[DFT (r2SCAN)] cubic NiHgC6N6 in Fm-3m, #225 (remark: without LO-TO splitting): highest zone-center phonon = 2320 cm⁻¹
[DFT (r2SCAN)] orthorhombic distrontium silicide(101) surface in Pnma, #62, top layer SrSi, then Sr: filled surface states above valence top = 0.22 eV, empty surface states below conduction bottom = 0.17 eV, tensile surface stress averaged over directions = 0.1 N/m
[DFT (r2SCAN)] Ca2Mg3Ir2Ga in Cm: formation energy = -0.5 eV per atom
[DFT-LDA] CdZnPb2Sb4 in I-4: volume = 33 Å³ per atom
[DFT (r2SCAN)] cubic V6FeAl in Pm-3, #200: unscreened plasma energy of free electrons = 2.88 eV, lowest plasmon = 20.16 eV, plasmonic quality −ε1/ε2 at 633 nm = 0.30, sunlight absorbed by an opaque piece = 33 %, daylight through a 10 nm film = 16 %, mean interband ε2 from 800 to 2500 nm = 73
[r²SCAN with HSE06 band edges] trigonal MgZn4O5 in P3m1, #156, interstitial magnesium (remark: further charges may be stable): transition level above valence band (+2/+1) = 2.50 eV, transition level below conduction band (+2/+1) = 0.22 eV, transition level above valence band (+1/0) = 2.67 eV, transition level below conduction band (+1/0) = 0.05 eV
[DFT (r2SCAN)] tetragonal Y2CuAu4Al3 in P-4m2, #115: unscreened plasma energy of free electrons = 4.80 eV, least unscreened plasma energy over polarisations = 3.43 eV, lowest plasmon = 11.60 eV, plasmonic quality −ε1/ε2 at 633 nm = 1.2, sunlight absorbed by an opaque piece = 34 %, daylight through a 10 nm film = 43 %
[hybrid DFT (HSE06)] trigonal Ta5ZrCN2 in P3m1, #156: density of states within about 0.2 eV of the Fermi level = 0.330 states/eV per atom
[r²SCAN+rVV10 and r²SCAN] trigonal HgCdS2 in P3m1, #156: electron Frohlich coupling = 0.404, electron polaron binding = 11 meV, electron polaron mass = 0.078 m_e, hole Frohlich coupling = 1.18, hole polaron binding = 33 meV, mean longitudinal polar phonon = 27 meV
[optB88-vdW] trigonal Pd2Cd3 in P-3m1, #164: lowest optical phonon at the zone centre (negative if imaginary) = 83.34 cm⁻¹
[r²SCAN with HSE06 band edges] pirquitasite (silver zinc tin sulfide) in I-4, #82, lithium incorporated on the zinc sublattice, at the chemical potential limit most favorable to the defect: formation energy with Fermi level at valence band top (charge 0) = 0.90 eV, formation energy with Fermi level at valence band top (charge -1) = 0.98 eV
[DFT (r2SCAN)] tetragonal Ti2Rh in I4/mmm, #139: volume = 15 Å³ per atom
[DFT (r2SCAN)] cubic SrSn2 in Fd-3m, #227, Mössbauer hyperfine parameters of 119Sn: isomer shift against CaSnO3 or SnO2 (Sn) = 2.45 mm/s, quadrupole splitting (Sn) = -0.91 mm/s, field gradient Vzz (Sn) = 11.0 ×10²¹ V/m², field gradient's asymmetry (Sn) = 0.00
[PBEsol on HSE06 bands with spin–orbit coupling] rhombohedral YInSTe in R3m, #160: hole mobility at 300 K (mean over directions) = 114.7 cm²/(V s), hole mobility at 300 K (in the basal plane) = 86.99 cm²/(V s), hole mobility at 300 K (along c) = 170.3 cm²/(V s)
[r²SCAN+rVV10] orthorhombic SrZnSnSe4 in Ama2, #40: nearest neighbours (Zn–Se) = 2.39 Å, nearest neighbours (Sn–Se) = 2.49 Å, nearest neighbours (Sr–Se) = 3.21 Å
[r²SCAN+rVV10] tetragonal LiBaInSb2 in I-4m2, #119, Mössbauer hyperfine parameters of 121Sb: isomer shift against InSb (Sb) = 0.20 mm/s, quadrupole coupling (Sb) = 10.86 mm/s, field gradient Vzz (Sb) = -24.8 ×10²¹ V/m², field gradient's asymmetry (Sb) = 0.20
[r²SCAN+U+rVV10] monoclinic VSbF2 in C2/m, #12: states at the Fermi level per eV per atom of its element (V 3d) = 0.033, states at the Fermi level per eV per atom of its element (Sb 5s) = 0.038, states at the Fermi level per eV per atom of its element (Sb 5p) = 0.78, states at the Fermi level per eV per atom of its element (F 2p) = 0.003
[hybrid DFT (HSE06)] tetragonal MgScHf(100) surface in P4/nmm, #129, slab thickness = 11.1 Å: density of states within about 0.2 eV of the Fermi level = 0.715 states/eV per atom
[r²SCAN+rVV10] Sb4Te3 in R-3m: highest mode slope = 0.3 cm-1/GPa, highest mode Gruneisen parameter = 0.05, least Gruneisen parameter of modes from 50 cm-1 = -0.01, bulk modulus = 31 GPa
[DFT (r2SCAN)] monoclinic Na3ZnF6 in P21/c, #14: magnetic moment = 0.1 μB per atom
[r²SCAN+U] trigonal MgCoSnF6 in P312, #149: largest spin moment within a sphere = 2.65 μB
[r²SCAN+U] Sr3Cr2Ge3O12 in Ia-3d, at 300 K: median free path (heat carriers) = 97 nm, median speed (heat carriers) = 3.5 km/s, median lifetime (heat carriers) = 25 ps
[r²SCAN+rVV10] rhombohedral Bi8Se3 in R-3m, #166: absorption of a small sphere in water (400 to 700 nm) = 7.6 μm²/μm³, absorption of a small sphere in water (700 to 1350 nm) = 3.2 μm²/μm³
[DFT (r2SCAN)] rhombohedral Y4PtZn2Al in R-3m, #166: plasma frequency = 3.55 eV, rms Fermi velocity = 4.89 ×10⁵ m/s, resistivity times mean free path = 20.1 ×10⁻¹⁶ Ω m², lowest plasma frequency = 3.49 eV, highest plasma frequency = 3.57 eV, resistivity times mean free path along best axis = 19.5 ×10⁻¹⁶ Ω m²